Calculated properties

According to r2SCAN+D3(BJ), MoWS3Se in Pm, monoclinic has a conventional cell volume (6 atoms) of 111.4 Å³.
According to DFT-r2SCAN, sulvanite-type copper tantalum sulfide has a conventional cell volume of 165.8 Å³ and a number of atoms in the cell of 8.
According to HSE06+D3(BJ), ZrAuF6 in P-1, triclinic has a conventional cell volume of 124.7 Å³ and a number of atoms in the cell of 8.
According to DFT-r2SCAN, Sc4AgInAl2 in R-3m, rhombohedral has a conventional cell volume (hexagonal axes) of 489.1 Å³ and a number of atoms in the cell of 24.
At the DFT-r2SCAN level, ScWTcOs in P4/nmm shows a conventional cell volume of 124.5 Å³ and a number of formula units Z of 2.
According to DFT-PBEsol, Ba2TiSnO6 in P4/mmm, tetragonal has a conventional cell volume (10 atoms) of 134.0 Å³.
According to DFT-r2SCAN, BaMn3Se4 in Cm, monoclinic has a conventional cell volume of 4338 Å³ and a number of atoms in the cell of 160.
At the DFT-r2SCAN level, Nb4O5 in P42/nmc shows a conventional cell volume (18 atoms) of 213.5 Å³ and a volume per atom of 11.86 Å³.
According to DFT (LDA), MgGeO2 in C2/m, monoclinic (remark: doubtful: it relaxed to a cell whose proportions differ from the given one's by over 8%) has a conventional cell volume of 232.2 Å³, a number of formula units Z of 4 and a volume per atom of 14.52 Å³.
According to DFT-r2SCAN, Sr4CuO5 in Immm, orthorhombic has a conventional cell volume of 312.2 Å³ and a number of atoms in the cell of 20.
At the DFT-r2SCAN level, SnGe4SSe4 in R3m shows a conventional cell volume (hexagonal axes) of 725.6 Å³, a number of formula units Z of 3 and a volume per atom of 24.19 Å³.
At the MACE-MPA-0+D3(BJ) (machine-learned potential) level, Te4As3PSe2 in Cm, monoclinic shows a conventional cell volume of 512.6 Å³ and a number of formula units Z of 2.